optB86b-vdW gives PSI$_{3}$ [R3m] a formation energy from the elements of 0.0 eV atom⁻¹.

r2SCAN+SOC gives a bismuth substitutional on selenium in Cu$_{4}$OSe [P-43m] (1 in 4) an energy of substitution of 2.9 eV.

r2SCAN+U gives GaCrO$_{3}$ [Pnma] a formation energy from the elements of -2.2 eV atom⁻¹.

r2SCAN+D4 predicts that BiAuBr6 [C2/c] has a formation energy from the elements of -0.5 eV atom⁻¹.

DFT-r2SCAN predicts that Ba$_{3}$Pb$_{5}$O$_{12}$ [R3] has a V/N of 16 Å³/atom.

r2SCAN+rVV10 predicts that ZnGa [R-3m] has a free-carrier plasma frequency along the direction where it is highest of 11.69 eV and a plasma frequency spread Δω$_{p}$ (max − min) of 3.28 eV.

r2SCAN, of the electrons alone, at long wavelengths gives Hg$_{2}$TiTe$_{4}$ [I-4] a n$_{max}$ − n$_{min}$ of 0.209 and an optical refractive index of 3.651.

DFT-r2SCAN gives Y$_{2}$Rh$_{3}$Ga [R-3m] a shear modulus G of 51.4 GPa and a modulus of elasticity of 137 GPa.

DFT-r2SCAN predicts that TiVN [Pnma] has a magnetic moment per atom of 0.0 μB per atom.

DFT-PBE gives L21 Ru$_{2}$TaGa a magnetic moment per atom of 0.0 μB per atom.

r2SCAN0 predicts that Li2CO3 [Cmc21] has a magnetic moment per atom of 0.0 μB per atom.

As measured, unstrained KF (Fm-3m) has a static permittivity of 5.5 (table mostly at 300 K). DFT-PBE predicts that potassium fluoride (KF) [Fm-3m] (+2.4% biaxial strain in the (111) plane) has a static dielectric constant ε$_{0}$ of 7.

r2SCAN, of the electrons alone, at long wavelengths predicts that KAuSe [Cmme] has a n$_{max}$ − n$_{min}$ of 0.727 and an optical refractive index of 2.134.

When CaWO4 (scheelite, I41/a) is measured, the density is 6.1 g/cm³ (synthetic). r2SCAN+rVV10 predicts that calcium tungstate (CaWO$_{4}$) [P2/c] has a density of 6.40 g/cm^3, an E$_{hull}$ (compound itself excluded from the hull) of 29 meV/atom and a cohesive energy (E$_{coh}$) of 6.55 eV atom⁻¹.

DFT-PBEsol predicts that SrMg$_{2}$N$_{2}$ [P-3m1] (+1.6% biaxial strain in the (0001) plane, other dimensions held) has a hole eff. mass (directional harmonic avg.) of 0.405 m_e, a total energy per atom referenced to zero strain of 5.246 meV/atom and an average in-plane stress (tensile positive) of 3.650 GPa.

DFT-HSE06 predicts that Cs$_{2}$KSb [F-43m] has a calculated energy gap of 1.6 eV.

an optimally tuned hybrid (PBE-based) predicts that enargite-type copper thiophosphate has a tuned amount of Fock exchange in the short range of 24.2 % and a ⟨r²⟩ − ⟨r⟩² of the Wannier function used for tuning of 3.28 Å².

DFT-r2SCAN gives LaNi$_{2}$In$_{2}$ [I4/mmm] a V/N of 21 Å³/atom.

rev-vdW-DF2 gives GaAlO3 [R3m] (+1.5% biaxial strain in the (0001) plane, other dimensions held) a total energy per atom referenced to zero strain of 5.942 meV/atom and an average in-plane stress (tensile positive) of 6.391 GPa.

DFT-r2SCAN predicts that ScMgAl [P-62m] has a density of 2.53 g/cm^3, an E$_{hull}$ (compound itself excluded from the hull) of 72 meV/atom, a cohesive energy (E$_{coh}$) of 3.35 eV atom⁻¹ and a total DOS at the Fermi energy of 0.21 per eV per atom.

DFT-r2SCAN gives Ta$_{6}$Zn$_{17}$ [P-3m1] a V/N of 15 Å³/atom.

DFT (LDA) predicts that β-tin silicon [I4$_{1}$/amd] has a DOS near E$_{F}$ (about ±0.4 eV) of 0.379 states/eV per atom.

DFT (LDA) predicts that In$_{2}$NP [P-4m2] has a K$_{0}$ of 97 GPa.

r2SCAN+U gives Na$_{2}$NiTcO$_{4}$ [P2/c] a maximum local magnetic moment of 1.68 μB, a volume magnetization μ$_{0M}$ of 0.00 T and an energy advantage of parallel spin alignment over the best alternative arrangement of -30 meV per magnetic atom.

DFT-PBE gives molybdenum monoboride (MoB) [I4$_{1}$/amd] a magnetic moment per atom of 0.0 μB per atom.

DFT-PBEsol predicts that AlBN2 [P3m1] has a unit cell dimension a of 2.851 Å, a c-axis length of 4.669 Å, a density of 3.324 g/cm^3, an average nearest-neighbor distance of 1.641 Å, a d$_{min}$(N–first shell) of 1.518 Å and a longest N bond length in the first coordination shell of 1.891 Å.

revTPSS gives beta′-AuZn (+1.6% biaxial strain in the (001) plane) a DOS near E$_{F}$ (about ±0.2 eV) of 0.230 states/eV per atom, a ⟨v$_{F}$⟩ of 14.82 10⁵ m/s, an orientationally averaged unscreened plasma frequency of 9.529 eV, an ω$_{p}$ (basal plane) of 9.555 eV, a c-axis unscreened plasma energy of 9.479 eV and a ⟨ρλ⟩ (orientational average) of 8.117 10⁻¹⁶ Ω m².

r2SCAN+rVV10 gives Ca$_{2}$PbCl$_{6}$ [Immm] a calculated energy gap of 4.6 eV.

DFT-HSE06 predicts that NbTcO$_{6}$ [R3] has a calculated smallest direct gap of 2.75 eV.

GW (G0W0 from LDA) predicts that B1 lithium hydride (at 5 GPa) has a calculated E$_{g}$^dir of 4.504 eV.

DFT (LDA) gives YPd2Sn [Fm-3m] a K$_{0}$ of 137 GPa.

DFT-r2SCAN predicts that Li$_{3}$TlTiSe$_{4}$ [R3m] has a V/N of 27 Å³/atom.